PET-OMAD-S (machine-learned potential) run on Pb2SeTe [No. 166] finished: unit cell volume (hexagonal axes) = 370.3 Å³, number of formula units Z = 3
r2SCAN+D3(BJ) run on TaNb5C3Te6 [Cm] finished: volume of the unit cell (30 atoms) = 600.1 Å³, volume per atom = 20.00 Å³
r2SCAN+rVV10 run on Al2HgSiAs4 [No. 121] finished: unit-cell volume = 370.1 Å³, number of formula units Z = 2
DFT-r2SCAN run on Sc6MnPd5 [Immm] finished: unit-cell volume (Z = 2) = 436.1 Å³
DFT-r2SCAN run on Zn2NF [Pna21] finished: unit cell volume (16 atoms) = 259.2 Å³
DFT-r2SCAN run on GaCsSe2 [No. 15] finished: cell volume = 559.8 Å³, number of atoms in the cell = 16
DFT-PBEsol run on CuRh [No. 156] finished: cell volume V (Z = 2) = 50.62 Å³
r2SCAN+rVV10 run on NiTiSc [No. 62] finished: volume of the unit cell (12 atoms) = 198.9 Å³
PET-MAD-S 1.6 (machine-learned potential) run on Ga3AlSc2As6 [No. 157] finished: volume of the conventional unit cell = 298.7 Å³, number of formula units Z = 1, volume per atom = 24.89 Å³
SevenNet-l3i5 (machine-learned potential) run on InAuZr [No. 186] finished: cell volume V (6 atoms) = 129.5 Å³
r2SCAN+rVV10 run on thallium indium disulfide-III [No. 194] finished: volume of the unit cell (Z = 2) = 189.6 Å³
EAM (force field) run on NiCoZr4 [No. 97] finished: unit cell volume = 215.7 Å³, number of formula units Z = 2
DFT-r2SCAN run on Mg2GeSe4 [No. 62] finished: volume of the conventional unit cell = 672.6 Å³, number of formula units Z = 4, volume per atom = 24.02 Å³
DFT-PBEsol run on Ge4RuP4 [No. 1] finished: unit-cell volume = 161.0 Å³, number of atoms in the cell = 9
DFT-HSE06 run on KZnSb [P4/nmm] finished: unit cell volume (6 atoms) = 175.3 Å³
DFT-r2SCAN run on MoAlF6 [No. 148] finished: conventional cell volume (hexagonal axes, 24 atoms) = 294.7 Å³
DFT-r2SCAN run on Ga2Cs2AsPO [No. 8] finished: volume of the conventional unit cell (Z = 2) = 363.7 Å³
DFT-PBEsol run on Al4Ga3As7 [No. 160] finished: volume of the conventional unit cell (hexagonal axes) = 956.3 Å³, number of formula units Z = 3
DFT-r2SCAN run on Al2ZrSc9 [No. 123] finished: unit cell volume = 272.5 Å³, number of atoms in the cell = 12
DFT-PBEsol run on CoPdCu [Imm2] finished: unit cell volume = 73.54 Å³, number of formula units Z = 2
r2SCAN+rVV10 run on CdHgTeS [No. 26] finished: conventional cell volume = 237.8 Å³, number of formula units Z = 2
optB86b-vdW run on IrTeBr [No. 216] finished: volume of the unit cell (Z = 16) = 1313 Å³
LAK run on AgSr2Sb [No. 166] finished: volume of the unit cell (hexagonal axes) = 393.4 Å³, number of atoms in the cell = 12, volume per atom = 32.79 Å³
BEEF-vdW run on TeI4 (tellurium tetraiodide) [No. 141] finished: cell volume V (80 atoms) = 4041 Å³
r2SCAN+rVV10 run on P2Se [No. 164] finished: volume of the unit cell = 176.6 Å³, number of formula units Z = 3
r2SCAN+rVV10 run on La3I [P-6m2] finished: cell volume V (Z = 1) = 148.3 Å³
DFT-r2SCAN run on LiCa3CuO6 [R-3c] finished: conventional cell volume (hexagonal axes, Z = 6) = 741.8 Å³, volume per atom = 11.24 Å³
DFT-PBEsol run on chalcopyrite CdSnAs2 [I-42d] finished: conventional cell volume = 445.7 Å³, number of formula units Z = 4
DFT-PBEsol run on La5BaO8 [No. 82] finished: unit cell volume (28 atoms) = 430.3 Å³
vdW-DF-cx run on BaSrHf2O6 [Amm2] finished: volume of the conventional unit cell = 283.6 Å³, number of formula units Z = 2, volume per atom = 14.18 Å³
DFT-r2SCAN run on Ga3AlZn4Ca2 [No. 21] finished: conventional cell volume (20 atoms) = 375.1 Å³
SevenNet-0 (machine-learned potential) run on Al3AgCo2 [No. 8] finished: unit cell volume (12 atoms) = 163.5 Å³